First-principles data

compound & space group & functional & crystal density [g/cm^3] & energy relative to the most stable decomposition products [meV per atom] & density of states at the Fermi level [per eV per atom] \\
\hline
PdPr2Si3 & No. 191 & r²SCAN & 6.13 & -82 & 0.46 \\